Simulation summary

Crystal & Symmetry & Case & Theory & Remark & E$_{surf}$ [J/m²] \\
\hline
Ga$_2$GeN$_4$Zn(100) surface & Pmn2$_1$ & - & r2SCAN & - & 1.93 \\
L10 CoNi(101) surface & P4/mmm & terminated by CoNi over CoNi & r2SCAN & - & 2.28 \\
Pt7Ni4 & P-1 & (100) surface, 13.6 Å film & SevenNet-0 (machine-learned potential) & - & 1.81 \\
MoPt$_2$(001) surface & Immm & - & r2SCAN & - & 2.50 \\
ScAlO3 perovskite & Pnma & (120) surface & r2SCAN & - & 1.86 \\
AsCdPSn(001) surface & I2$_1$2$_1$2$_1$ & another cut & r2SCAN & may be polar & 0.98 \\
Ga$_8$MgPd$_6$(10$\bar{1}$1) surface & R$\bar{3}$ & 11.8 Å film & r²SCAN+SOC & doubtful: it includes the strain energy of another functional's geometry & 1.30 \\
NbRe$_4$Ta$_5$(001) surface & P4/mmm & - & r2SCAN & - & 3.57 \\
pyrochlore lanthanum hafnate(111) surface & Fd$\bar{3}$m & - & r2SCAN & - & 1.20 \\
VZn$_6$(10$\bar{1}$1) surface & R$\bar{3}$ & - & r²SCAN+rVV10 & - & 1.32 \\
Cr5Si3 & P63/mcm & (0001) surface & PBEsol & - & 2.50 \\
AlMn$_3$Nb$_2$(21$\bar{3}$0) surface & P6$_3$/mmc & - & r2SCAN & - & 2.32 \\
Fe$_8$Ga$_2$Sn(20$\bar{1}$) surface & C2/m & - & r2SCAN & - & 1.49 \\
BeSiSr(11$\bar{2}$4) surface & P6$_3$/mmc & - & r2SCAN & - & 0.99 \\
VO2(B) & C2/m & (100) surface & r2SCAN & - & 0.82 \\
Au$_2$PdZn$_6$(100) surface & C2/m & 8.3 Å film & r2SCAN & - & 1.20 \\
O$_8$Si$_2$V$_3$(001) surface & Cmce & - & r2SCAN & - & 2.04 \\
IrLa$_2$O$_7$Ru(031) surface & Imma & - & r2SCAN & - & 1.08 \\
AlCo$_4$Ga$_3$(001) surface & P4/mmm & terminated by half a layer of Ga over Co, Ga, Co and Al & r2SCAN & - & 2.27 \\
Bi$_2$Ni$_3$Te$_2$(001) surface & C2/m & 11.5 Å film & PET-OMat-S (machine-learned potential) & - & 0.30 \\
Al$_5$Rh$_2$(0001) surface & P6$_3$/mmc & terminated by half a layer of Al over 3 Al & r2SCAN & - & 1.47 \\
perovskite-type BRh$_3$Y(110) surface & - & - & PBEsol & - & 2.38 \\
Ir$_3$Si$_2$(0001) surface & P$\bar{3}$m1 & terminated by half a layer of Ir over Si & r2SCAN & - & 2.21 \\
F$_8$Ni$_2$Pt(001) surface & C2/m & 8.3 Å film & GAM & not the ground state; doubtful: it includes the strain energy of another functional's geometry & 0.08 \\
BrHf(0001) surface & R$\bar{3}$m & - & r²SCAN+D4 & - & 0.10 \\
LaO$_2$Y(11$\bar{2}$0) surface & R$\bar{3}$m & 13.4 Å film & r²SCAN+D3(BJ)-ATM & - & 0.99 \\
Nb$_7$Ta$_2$(010) surface & C2/m & 9.3 Å film & r2SCAN & - & 2.29 \\
ZrTiSi4 & P-1 & (010) surface, 10.0 Å film & HSEsol & doubtful: it includes the strain energy of another functional's geometry & 1.98 \\
CoFeSiTi(110) surface & F$\bar{4}$3m & - & r2SCAN & - & 2.34 \\
Co$_8$Ge(100) surface & I4/mmm & - & r2SCAN & - & 2.24 \\
AuHf$_2$Rh$_2$(101) surface & P4/mbm & 10.3 Å film & HSE06 & doubtful: it includes the strain energy of another functional's geometry & 1.85 \\
AgTcO4 & I41/amd & (101) surface & r²SCAN+rVV10 & - & 0.30 \\